With DFT-HSE06, we obtain for BaMgSeS (Pmm2) a volume of 27.1 Å3/atom. With r2SCAN+rVV10, we obtain for ordered Cs₀.₆₂₅Rb₀.₃₇₅Cl (R3̄m, No. 166) a volume of 39.0 Å3/atom.